Simulation summary

* NbAlCa2O6 [P21/c]: r2SCAN Pugh's ratio B/G 1.71, vl 8.70 km s⁻¹, S-wave velocity VS 4.99 km s⁻¹, average sound velocity 5.54 km s⁻¹, θD 740 K, minimum lattice thermal conductivity 2.1 W m⁻¹ K⁻¹
* Al3SrGe3 [R-3]: r2SCAN (remark: metallic, and in good metals electrons carry most of the heat) Pugh's ratio B/G 1.75, vl 4.75 km s⁻¹, S-wave velocity VS 2.71 km s⁻¹, average sound velocity 3.01 km s⁻¹, θD 309 K, minimum lattice thermal conductivity 0.67 W m⁻¹ K⁻¹
* Mn2MgGe4O12 [C2]: r²SCAN+U Pugh's ratio B/G 2.14, vl 6.44 km s⁻¹, S-wave velocity VS 3.46 km s⁻¹, average sound velocity 3.86 km s⁻¹, θD 503 K, minimum lattice thermal conductivity 1.4 W m⁻¹ K⁻¹
* Ga2AuCuTe4 [I-4]: r²SCAN+rVV10 Pugh's ratio B/G 2.38, vl 3.66 km s⁻¹, S-wave velocity VS 1.90 km s⁻¹, average sound velocity 2.12 km s⁻¹, θD 208 K, minimum lattice thermal conductivity 0.45 W m⁻¹ K⁻¹